r2SCAN+rVV10 predicts that the Al_Ru defect in tetragonal monostrontium ruthenate in I4/mcm, no. 140 (x_Al = 25%) has an average DOS within approximately ±0.4 eV of the Fermi level of 0.390 states/eV per atom, a near-EF spin polarization of -6.89 %, a net spin magnetisation per cell of 4.241 μ_B and a maximum spin magnetic moment on a single atom of 1.714 μ_B.
BEEF-vdW gives the Bi_Mg defect in tetragonal V2MgO4 in I41/amd, no. 141 (1-in-4 replacement) (remark: not the ground state) an average DOS within approximately ±0.4 eV of the Fermi level of 0.502 states/eV per atom, a near-EF spin polarization of 94.41 %, a net spin magnetisation per cell of 17 μ_B and a maximum spin magnetic moment on a single atom of 2.020 μ_B.
optB88-vdW predicts that BaFePdP2 in F222 (on the lattice of BaFeNiP2) has an average DOS within approximately ±0.4 eV of the Fermi level of 0.745 states/eV per atom.
DFT-PBEsol gives tetragonal AlHfC2 in P4/mmm, no. 123 an average DOS within approximately ±0.4 eV of the Fermi level of 0.526 states/eV per atom.
DFT-HSE06 gives the O_C defect in tetragonal Mn3GeC in I4/mcm, no. 140 (1-in-8 replacement) (remark: doubtful: the result may owe much to the strain of another method's geometry) an average DOS within approximately ±0.4 eV of the Fermi level of 0.301 states/eV per atom, a near-EF spin polarization of -8.91 %, a net spin magnetisation per cell of 64.07 μ_B and a maximum spin magnetic moment on a single atom of 3.300 μ_B.
rVV10 predicts that monoclinic Sn3ZrTe7Se in Pm, no. 6 has an average DOS within approximately ±0.4 eV of the Fermi level of 0.665 states/eV per atom, a VRH shear modulus G of 8.72 GPa, a Young's modulus (Voigt–Reuss–Hill average) of 24.09 GPa, a Γ-point frequency of the computational cell's topmost phonon branch of 220.6 cm-1, a mixing energy relative to ZrSn3Se8 and ZrSn3Te8 in the P2/m structure of -7.821 meV per atom and a Hill-averaged Poisson ratio of 0.381.
DFT-HSE06 gives orthorhombic Ru6ZrSc5 in Immm, no. 71 an average DOS within approximately ±0.4 eV of the Fermi level of 0.486 states/eV per atom.
DFT-PBEsol predicts that cubic CuS (copper(II) sulphide) in Fm-3m, no. 225 has an average DOS within approximately ±0.4 eV of the Fermi level of 0.502 states/eV per atom and a Γ-point frequency of the computational cell's topmost phonon branch of 297.4 cm-1.
SCAN+rVV10 gives trigonal Mo3V8Hf in P3m1, no. 156 an average DOS within approximately ±0.4 eV of the Fermi level of 0.775 states/eV per atom.
DFT-r2SCAN gives cubic Rh3IrTa12 in Fm-3, no. 202 an average DOS within approximately ±0.4 eV of the Fermi level of 0.560 states/eV per atom and a mixing energy relative to Ta3Ir and Ta3Rh in the Pm-3n structure of 0.311 meV per atom.
DFT-PBEsol gives orthorhombic Co4Ta3Ge4 in Immm, no. 71 an average DOS within approximately ±0.4 eV of the Fermi level of 0.597 states/eV per atom.
optB88-vdW predicts that orthorhombic Sn (elemental tin) in Fmmm, no. 69 has an average DOS within approximately ±0.4 eV of the Fermi level of 0.568 states/eV per atom.
r2SCAN+SOC predicts that Br substituting for Te in Nb3Te in Pm-3n (1 in 16) has an average DOS within approximately ±0.4 eV of the Fermi level of 0.520 states/eV per atom.
r2SCAN+SOC gives cubic InCa3O in Pm-3m, no. 221 an average DOS within approximately ±0.4 eV of the Fermi level of 0.506 states/eV per atom.
BLYP gives Ca substituting for Mg in Mg2NiCu3 in R-3m (1 in 8) an average DOS within approximately ±0.4 eV of the Fermi level of 0.381 states/eV per atom.
DFT-r2SCAN predicts that the Ru_Ir defect in monoclinic Co3Ir4Fe in C2/m, no. 12 (1-in-16 replacement) (remark: doubtful) has an average DOS within approximately ±0.4 eV of the Fermi level of 1.163 states/eV per atom, a near-EF spin polarization of -3.40 % and a maximum spin magnetic moment on a single atom of 3.177 μ_B.
DFT-PBEsol predicts that the Mg_Sc defect (8-fold site) in rhombohedral AgPd4Sc3 in R-3m, no. 166 (1-in-12 replacement) has an average DOS within approximately ±0.4 eV of the Fermi level of 0.591 states/eV per atom.
DFT-PBEsol gives tetragonal Pt4Mg2SrSi4 in I-42m, no. 121 (pressurized to 5 GPa) an average DOS within approximately ±0.4 eV of the Fermi level of 0.280 states/eV per atom.
DFT (LDA) gives B11 TiAg in P4/nmm an average DOS within approximately ±0.4 eV of the Fermi level of 0.609 states/eV per atom.
AM05 gives MnNi in P4/mmm (on the lattice of MnPd) an average DOS within approximately ±0.4 eV of the Fermi level of 0.856 states/eV per atom and a maximum spin magnetic moment on a single atom of 3.694 μ_B.
DFT-PBEsol predicts that the Va_Au⁰ defect in tetragonal AuLa2Sb4 in P-4m2, no. 115 (28-atom supercell) has an average DOS within approximately ±0.4 eV of the Fermi level of 0.485 states/eV per atom.
DFT-HSE06 gives the Ar_i⁰ defect in trigonal NbZnF6 in P312, no. 149 (24-atom supercell) (remark: doubtful: the run may have ended in a false, metastable or unconverged electronic or spin state) an average DOS within approximately ±0.4 eV of the Fermi level of 0.283 states/eV per atom.
DFT-r2SCAN gives SrV2O4 in Cmcm an average DOS within approximately ±0.4 eV of the Fermi level of 0.314 states/eV per atom, a near-EF spin polarization of 99.45 %, a VRH shear modulus G of 93.90 GPa, a Young's modulus (Voigt–Reuss–Hill average) of 239.9 GPa, a maximum spin magnetic moment on a single atom of 1.612 μ_B and a Hill-averaged Poisson ratio of 0.277.
DFT-PBEsol predicts that Ba2SrLa3Ca6 in I4mm (+1.5% biaxial strain in the (110) plane) has an average DOS within approximately ±0.4 eV of the Fermi level of 1.518 states/eV per atom, a strain energy of 1.287 meV per atom and a mean in-plane stress σ∥ (positive = tensile) of 0.325 GPa.